DFT results

r2SCAN+SOC run on orthorhombic Pd2As (Cmc21) (remark: The undoped crystal's own electrons and holes change the coefficient by 10 μV/K or more up to 10²¹ per cm³ at 300 K, up to 10²¹ at 600 K and up to 10²¹ at 900 K, and the second set's often at heavier doping and lower temperature too. Those values, of which some even have their sign reversed, hang on the overlap, and on giving electrons and holes the same relaxation time. r2SCAN can close a real gap. HSE06 gives these bands no gap) finished: Seebeck coefficient S (undoped, DOS scattering, 300 K) = -1 μV K⁻¹, Seebeck coefficient S (undoped, DOS scattering, 600 K) = -10 μV K⁻¹, Seebeck coefficient S (undoped, DOS scattering, 900 K) = -17 μV K⁻¹
r2SCAN+SOC run on orthorhombic LiSr2Ge3 (Fmmm) (remark: The undoped crystal's own electrons and holes change the coefficient by 10 μV/K or more up to 10²⁰ per cm³ at 300 K, up to 10²¹ at 600 K and up to 10²¹ at 900 K, and the second set's often at heavier doping and lower temperature too. Those values, of which some even have their sign reversed, hang on the overlap, and on giving electrons and holes the same relaxation time. r2SCAN can close a real gap. HSE06 gives these bands no gap) finished: Seebeck coefficient S (undoped, DOS scattering, 300 K) = 5 μV K⁻¹, Seebeck coefficient S (undoped, DOS scattering, 600 K) = 26 μV K⁻¹, Seebeck coefficient S (undoped, DOS scattering, 900 K) = 34 μV K⁻¹